Simulation summary

| compound | space group | method | highest Ir on-site moment magnitude within atom-centered spheres [μB] |
|---|---|---|---|
| NbIr2Ba3O9 | P63/mmc, no. 194 | HSE06 hybrid DFT | 0.30 |